Computed values

Ni2GaO2(BO3) ludwigite
functional: r²SCAN+U
volume of the unit cell: 337.7 Å³
number of atoms in the cell: 36
volume per atom: 9.380 Å³